Computed values

formula	symmetry	system	functional	remark	mean lengths of the given structures bonds (Ni–O) [Å]	mean lengths of the given structures bonds (Ge–O) [Å]
Ni0.625Ge0.375O	Fm-3m	random alloy	r2SCAN+U	The cell didn't keep the structure that is given, since its atoms moved up to 1.1 Å from their sites and it was strained by 5%, so its values are those of a distorted form	2.21	2.53